{"formula": "Ba2Fe3O9Sr", "sg": "P-3m1", "xc": "DFT-LDA", "remark": "another spin order may be lower", "total magnetic moment per formula unit [μB]": 10.53}
{"formula": "AgCo2F8Ni", "sg": "Cmmm", "xc": "GGA-PBEsol", "remark": "not the ground state", "total magnetic moment per formula unit [μB]": 9.0}
{"formula": "CoGdNi4", "sg": "Cmmm", "xc": "WC", "remark": "another spin order may be lower", "total magnetic moment per formula unit [μB]": 9.60}
{"formula": "Sr2FeCuO6", "sg": "R-3", "xc": "rev-vdW-DF2", "remark": "another spin order may be lower", "total magnetic moment per formula unit [μB]": 3.34}
{"formula": "Sc6Ta2C7", "sg": "P4332", "xc": "r²SCAN", "total magnetic moment per formula unit [μB]": 0.00}
{"formula": "Zr5Au3S", "sg": "P63/mcm", "xc": "r²SCAN", "total magnetic moment per formula unit [μB]": 0.76}
{"formula": "FeO4Ru", "sg": "P21/c", "xc": "r²SCAN", "total magnetic moment per formula unit [μB]": 0.00}
{"formula": "Au2FeIn", "sg": "Pmmm", "xc": "r²SCAN", "total magnetic moment per formula unit [μB]": 0.00}